tetragonal Ni4BSi in P4/mmm by r2SCAN => energy of formation -0.3 eV per atom
tetragonal Co-Ni-Pt compound Co8Ni3Pt5 in P4/mmm by r2SCAN => energy of formation -0.1 eV per atom
cubic Sc4SeS3 in Pm-3m by r2SCAN => energy of formation -2.0 eV per atom
BaGeSe3 in Cmce by r²SCAN+rVV10 => energy of formation -1.2 eV per atom
MgZr2 in Cmcm by r2SCAN => energy of formation 0.0 eV per atom
GdAg12Cd11ZnGa11Te36 in Cm by r²SCAN+rVV10 => energy of formation -0.4 eV per atom
rhombohedral Ba3As2O8 in R-3m by PBEsol => energy of formation -2.4 eV per atom [expt.: formation enthalpy = -3421.7 kJ/mol (298.15 K)]
orthorhombic Rh-Ga compound Rh5Ga3 in Cmmm by r2SCAN => energy of formation -0.5 eV per atom
tetragonal barium beryllium nitride Ba2BeN2 in I4/mmm by r2SCAN => energy of formation -0.9 eV per atom
trigonal sodium tin phosphide NaSnP in P-3m1 by r²SCAN+rVV10 => energy of formation -0.4 eV per atom
orthorhombic TlVO(SO4)2 in P212121 by r2SCAN => energy of formation -1.7 eV per atom
trigonal Na-Tl-Bi compound Na2TlBi3 in P-3m1 by r²SCAN+rVV10 => energy of formation -0.2 eV per atom
tetragonal lithium uranium oxide Li3UO4 in I4/mmm by r2SCAN => energy of formation -2.8 eV per atom
orthorhombic SrTcO3 by r2SCAN => energy of formation -2.4 eV per atom
RbKAuAs in Ama2 by MACE-MPA-0 (machine-learned potential) => energy of formation -0.5 eV per atom
sellaite (magnesium difluoride) by BLYP => energy of formation -3.7 eV per atom [expt.: formation enthalpy = -263.8 kcal/mol (298 K)]
orthorhombic cesium uranium neptunium oxide CsUNpO6 in Imma by r2SCAN => energy of formation -3.1 eV per atom
trigonal lithium cobalt scandium fluoride LiCoScF6 in P-31c by r²SCAN+U => energy of formation -3.3 eV per atom
orthorhombic W-Ir-Pt compound W2IrPt in Cmmm by PET-MAD-S 1.6 (machine-learned potential) => energy of formation -0.2 eV per atom
ErSF in P4/nmm by SevenNet-0 (machine-learned potential) (remark: not the ground state) => energy of formation -3.0 eV per atom
trigonal InGeS in P3m1 by r²SCAN+rVV10 => energy of formation -0.3 eV per atom
CaCuZn2 in R3m by PET-MAD-S 1.6 (machine-learned potential) => energy of formation -0.2 eV per atom
tetragonal Mn-Ag-Al compound MnAgAl2 in P4/mmm by r2SCAN => energy of formation -0.2 eV per atom
Rb2Li2ZrS4 in C2 by MACE-MPA-0 (machine-learned potential) => energy of formation -1.3 eV per atom